Compound, Symmetry, Theory, Result
Pt4Sc2YLaMg2, C222, r2SCAN+SOC, cell volume V 425.1 Å³; number of atoms in the cell 20
TlSCN, Pbcm, r2SCAN+rVV10, unit cell volume (Z = 4) 332.6 Å³
ZnNiMn, I4mm, r2SCAN, conventional cell volume 76.14 Å³; number of atoms in the cell 6; volume per atom 12.69 Å³
InIrTi6, Pm-3, r2SCAN, volume of the unit cell (Z = 1) 133.0 Å³